Compound; Space group; System; Method; Cell volume per atom [Å³ per atom]
rhombohedral CdNaI3; R-3, #148; -; PET-OMat-S (machine-learned potential); 38.3
W2MoSe6; P-6m2; +0.75% biaxial strain in the (0001) plane; HSE06+D3; 21.0